Calculated properties

| compound | space group | system | theory | remark | result |
|---|---|---|---|---|---|
| Pb$_3$S$_2$Se | P6$_3$/mmc, #194 | - | r²SCAN | doubtful | mean electron mass 0.29 m_e |
| MoSe$_2$(0001) [P6$_3$/mmc] on a SrZnO$_2$(001) [Pnma] substrate | - | - | r2SCAN+rVV10 | - | work of separation 0.55 J/m²; shortest distance across 3.00 Å; interface dipole 0.09 eV |
| IrGa$_2$ | Pnma, #62 | - | r²SCAN | - | states at Fermi level with spin-orbit coupling 0.20 per eV per atom |
| MgSb | Pbca | at 300 K | r2SCAN+rVV10 | - | lattice thermal conductivity (a) 3.6 W/(m K); lattice thermal conductivity (b) 2.7 W/(m K); lattice thermal conductivity (c) 2.4 W/(m K) |
| α-KYW | - | (001) face, O termination above O and O | r²SCAN | - | surface energy 0.73 J/m2 |
| EuY$_2$F$_8$ | Cm, #8 | - | r2SCAN shifted to the HSE06 gap | - | refractive index at 589 nm (nearly perpendicular to the ab plane) 1.55; refractive index at 589 nm (at 8° from a) 1.57; refractive index at 589 nm (along b) 1.58 |
| SrRh$_2$Sn | P6$_3$/mmc, #194 | - | r²SCAN | - | colour CIELAB (L*) 73; colour CIELAB (a*) 8; colour CIELAB (b*) -4; colour CIELAB (C*) 9 |
| Y$_2$Co$_{15}$Al$_2$ | R$\bar{3}$m, #166 | - | r2SCAN+SOC | - | magnetic anisotropy constant 0.57 MJ/m³; magnetic anisotropy energy 0.058 meV per magnetic atom; magnetic anisotropy field 1.3 T; magnetic hardness parameter 0.76; bound on the energy product 248 kJ/m³; spin magnetisation 1.12 T |
| F-43m Li2AgSb(110) on Fd-3m Si(110), fit 3 | - | - | r2SCAN+rVV10 with HSE06 band edges | - | valence offset (film less substrate) 0.933 eV; conduction offset (film less substrate) 0.482 eV |
| La$_4$IrPd | C2/c, #15 | - | r²SCAN | - | plasma frequency 2.70 eV; rms Fermi velocity 2.97 ×10⁵ m/s; resistivity times mean free path 21.2 ×10⁻¹⁶ Ω m²; lowest plasma frequency 2.43 eV; highest plasma frequency 2.95 eV; resistivity times mean free path along best axis 17.7 ×10⁻¹⁶ Ω m² |
| Pd2Ag5 | C2/m | - | r²SCAN | - | bulk modulus 124 GPa |
| Sc(NH$_3$)Br$_3$ | P$\bar{1}$, #2 | - | HSE06 | - | calculated band gap 4.30 eV |
| LaPdZnAl2 | Imm2 | - | r²SCAN | - | nearest neighbours (Pd–Al) 2.47 Å; nearest neighbours (Pd–Zn) 2.59 Å; nearest neighbours (La–Al) 3.28 Å |
| Tl$_2$HgBr$_4$ | C2/m, #12 | - | r2SCAN+rVV10 | - | energy of formation -0.77 eV/atom |
| Y2C3N6 | C2/m | - | LDA | doubtful: it includes the strain energy of another functional's geometry | energy of formation -1.02 eV/atom |
| ScInS$_3$ | P2$_1$/m, #11 | - | r2SCAN+rVV10 and r2SCAN | - | electron Frohlich coupling 2.17; electron polaron binding 73 meV; electron polaron mass 1.5 m_e; hole Frohlich coupling 1.90; hole polaron binding 67 meV; hole polaron mass 1.3 m_e |